{"formula": "CaPbTe2", "sg": "R-3m", "xc": "r2SCAN", "lowest ω_opt(Γ) (< 0 if imaginary) [cm^-1]": 51.92, "directionally averaged lattice thermal conductivity κL at 300 K [W/mK]": 1.469, "lattice thermal conductivity in the c direction at 300 K [W/mK]": 1.520, "isotropic average of the lattice thermal conductivity tensor at 300 K in the absence of isotopic disorder [W/mK]": 1.478}
{"formula": "Ti2PtPd", "sg": "Cmmm", "xc": "EAM (force field)", "lowest ω_opt(Γ) (< 0 if imaginary) [cm^-1]": 59.00}
{"formula": "LaIn2AuO6", "sg": "P-1", "xc": "MACE-MPA-0 (machine-learned potential)", "lowest ω_opt(Γ) (< 0 if imaginary) [cm^-1]": 86.10}
{"formula": "B2PSb", "sg": "R3m", "xc": "PBEsol", "lowest ω_opt(Γ) (< 0 if imaginary) [cm^-1]": 145.7, "directionally averaged lattice thermal conductivity κL at 300 K [W/mK]": 153.9, "lattice thermal conductivity in the c direction at 300 K [W/mK]": 124.7, "isotropic average of the lattice thermal conductivity tensor at 300 K in the absence of isotopic disorder [W/mK]": 190.6}
{"formula": "HfNb3Ga2N2", "sg": "P3m1", "xc": "PBEsol", "lowest ω_opt(Γ) (< 0 if imaginary) [cm^-1]": 74.77, "basal-plane resistivity due to electron-phonon scattering at 300 K [μΩ cm]": 29.30, "phonon-induced electrical resistivity in the c direction at 300 K [μΩ cm]": 149.6, "λe-ph": 0.689, "electron MFP at 300 K [nm]": 3.162}
{"formula": "Cs2Ga2As2O", "sg": "C2/m", "case": "+2.25% shear strain between [100] and [010]", "xc": "PBE0", "lowest ω_opt(Γ) (< 0 if imaginary) [cm^-1]": 46.85}
{"formula": "Ga2Al2As3Sb", "sg": "C2", "case": "-3% biaxial strain in the (001) plane, other dimensions held", "xc": "HSE06", "lowest ω_opt(Γ) (< 0 if imaginary) [cm^-1]": 73.12}
{"formula": "SrCaAl2Si2O8F2", "sg": "C2", "xc": "r2SCAN", "lowest ω_opt(Γ) (< 0 if imaginary) [cm^-1]": 71.77, "relative permittivity εr (electronic contribution, averaged over directions)": 2.787, "long-wavelength index of refraction (isotropic average)": 1.669}
{"formula": "cubic BP", "case": "-2.4% uniaxial strain along [001], other dimensions held", "xc": "r2SCAN", "lowest ω_opt(Γ) (< 0 if imaginary) [cm^-1]": 837.2}
{"formula": "Ti3S3Se2Te", "sg": "R3", "xc": "rVV10", "lowest ω_opt(Γ) (< 0 if imaginary) [cm^-1]": 94.86}
{"formula": "Ca2PtP", "sg": "Amm2", "xc": "PET-OMat-S (machine-learned potential)", "lowest ω_opt(Γ) (< 0 if imaginary) [cm^-1]": 83.98}
{"formula": "Co7Al", "sg": "Fm-3m", "case": "-0.75% uniaxial strain along [001]", "xc": "PET-OMat-S (machine-learned potential)", "lowest ω_opt(Γ) (< 0 if imaginary) [cm^-1]": 89.01}
{"formula": "AgHg2InSe4", "sg": "I-42m", "case": "-2% biaxial strain in the (001) plane", "xc": "rev-vdW-DF2", "lowest ω_opt(Γ) (< 0 if imaginary) [cm^-1]": 11.91}
{"formula": "TaMnRu2", "sg": "P4/mmm", "xc": "MACE-MPA-0 (machine-learned potential)", "lowest ω_opt(Γ) (< 0 if imaginary) [cm^-1]": 108.8}
{"formula": "MoPt2-type VNi2", "case": "+0.8% biaxial strain in the (010) plane", "xc": "MACE-MPA-0 (machine-learned potential)", "lowest ω_opt(Γ) (< 0 if imaginary) [cm^-1]": 146.4}
{"formula": "cinnabar (HgS)", "sg": "P3221", "case": "-1.6% biaxial strain in the (11-20) plane", "xc": "PBEsol+D3", "lowest ω_opt(Γ) (< 0 if imaginary) [cm^-1]": 47.95}